Simulation summary

Y3CBi (#63) | r2SCAN | theoretical energy gap including spin-orbit interaction 0.00 eV
CdxSn1−xSe (x = 0.75) (#186), statistically disordered mixed crystal | HSE06 (remark: The cell didn't keep the structure that is given, since its atoms moved up to 1.1 Å from their sites, so its values are those of a distorted form) | theoretical energy gap including spin-orbit interaction 1.42 eV
Hf3CoTe (P21/m) | r2SCAN | theoretical energy gap including spin-orbit interaction 0.00 eV
Al3Au6Sr (#1) | r2SCAN | theoretical energy gap including spin-orbit interaction 0.00 eV
Zn8Cd15SrSe16S8 (#1) | HSEsol | theoretical energy gap including spin-orbit interaction 1.91 eV | density ρ 5.27 g/cm³ | energy above the convex hull of competing phases 42 meV/atom
W(S1−xSex)2 (x = 0.625) (#194), statistically disordered mixed crystal | HSE06 | theoretical energy gap including spin-orbit interaction 1.48 eV | theoretical min. direct gap 2.04 eV | theoretical bandgap bowing coefficient b -0.01 eV
SnLa3Te2 (#71) | r²SCAN+rVV10 | theoretical energy gap including spin-orbit interaction 0.00 eV
AuMnTi2 (#123) | r2SCAN | theoretical energy gap including spin-orbit interaction 0.00 eV
Pt3PdNi6 (#11) | r2SCAN | theoretical energy gap including spin-orbit interaction 0.00 eV
Ti2Te3Se (Pm) | r²SCAN+rVV10 | theoretical energy gap including spin-orbit interaction 0.00 eV
Ba2PdPtSn4 (Amm2) | r2SCAN | theoretical energy gap including spin-orbit interaction 0.00 eV
Pd5Au5In2 (C2/m) | r2SCAN | theoretical energy gap including spin-orbit interaction 0.00 eV
CuAl(Te1−xSex)2 (x = 0.375) (#122), statistically disordered mixed crystal | HSE06 | theoretical energy gap including spin-orbit interaction 1.91 eV | theoretical bandgap bowing coefficient b 1.20 eV
CaPu2F7 (R-3m) | r2SCAN | theoretical energy gap including spin-orbit interaction 0.00 eV
La3AuGe (P-1) | r2SCAN | theoretical energy gap including spin-orbit interaction 0.00 eV